Compound	Space group	Theory	Result
V3Cr	C2/m	DFT-HSE06	volume of the unit cell (8 atoms) 100.4 Å³
HfNbMo2S8	P-6m2	rev-vdW-DF2	volume of the unit cell 229.4 Å³; number of formula units Z 1
ScGa2AlSb4	C2/m, No. 12	DFT-r2SCAN	volume of the unit cell 390.2 Å³; number of atoms in the cell 16
KCr2SbO6	P6322	DFT-r2SCAN	volume of the unit cell 287.6 Å³; number of atoms in the cell 20